Computed values

## Ca₂Ge₅Pt₃ [Ibam]
r²SCAN results
volume: 18.9 Å³/atom

## BeHg₂Se₅Zn₂ [I4̄m2]
GGA-PBEsol results
bulk modulus: 61 GPa

## AlGeHSr [P3m1]
r²SCAN results
elastic constant (C11): 144 GPa
elastic constant (C12): 36.2 GPa
elastic constant (C13): 20.7 GPa
elastic constant (C33): 71.9 GPa
elastic constant (C44): 42.0 GPa
elastic constant (C14): -15.1 GPa

## AlCdGaS₄ [I4̄]
r²SCAN results
field gradient Vzz (Al): 0.43 ×10²¹ V/m²
field gradient's asymmetry (Al): 0.00
quadrupole coupling size (Al): 1.52 MHz
highest NQR line (Al): 0.456 MHz
field gradient Vzz (S): -8.10 ×10²¹ V/m²
field gradient's asymmetry (S): 0.77

## Ba3Mo2As4 [Cmcm]
r²SCAN results
density: 5.73 g/cm³
energy above competing phases: 41 meV/atom
cohesive energy: 4.14 eV/atom
states at Fermi level: 0.32 per eV per atom

## (1 1 1) β-OsP₄ surface [P1̄], top layer P, then P and Os, from the bulk band edges
r²SCAN results
surface electron affinity: 3.89 eV

## Co₅Sn₇ [I4mm]
r²SCAN results
log moment slope with log volume: 5.11
hydrostatic bulk modulus: 97.7 GPa

## amorphous (Hf₀.₅₈Si₀.₄₂)O₂
r2SCAN+rVV10 results
remark: a learned potential made the glass
harmonic heat capacity (100 K): 0.141 J/(g K)
harmonic heat capacity (150 K): 0.211 J/(g K)
harmonic heat capacity (200 K): 0.268 J/(g K)
harmonic heat capacity (250 K): 0.313 J/(g K)
harmonic heat capacity (300 K): 0.349 J/(g K)
harmonic heat capacity (400 K): 0.398 J/(g K)